DFT results

Compound & Symmetry & Method & Imaginary dielectric function ε$_2$ (interband only) at 0.5 eV & Imaginary dielectric function ε$_2$ (interband only) at 0.75 eV & Imaginary dielectric function ε$_2$ (interband only) at 1 eV & Imaginary dielectric function ε$_2$ (interband only) at 1.25 eV & Imaginary dielectric function ε$_2$ (interband only) at 1.5 eV & Imaginary dielectric function ε$_2$ (interband only) at 2 eV \\
\hline
Ca$_3$Ni$_2$As$_3$ & Cmcm, No. 63 & r2SCAN & 33 & 14 & 9.7 & 9.6 & 13 & 6.4 \\
LaAuAsF & P4/nmm, No. 129 & r2SCAN & 5.0 & 3.8 & 3.0 & 2.5 & 2.1 & 12 \\
EuZnGe & P63/mmc & r2SCAN & 28 & 11 & 9.0 & 12 & 14 & 18 \\
MgHfPt$_4$Si$_2$ & Amm2, No. 38 & r2SCAN & 20 & 17 & 20 & 19 & 16 & 19 \\